* beta-tellurium trioxide, O self-interstitial (Oᵢ): r²SCAN with HSE06 band edges structural relaxation energy after a defect of charge +2 captures an electron 1.04 eV, ⟨ħω⟩ (e⁻ capture, initial q = +2) 54 meV, lower-bound estimate of the Huang–Rhys parameter S for electron trapping in charge state +2 19.2